First-principles data

DFT-r2SCAN gives Co2Ta2Ti5Zn (P4/mbm) a L* value of 79, a CIELAB a* of 1, a CIE 1976 b* coordinate of 1 and a C* of 1.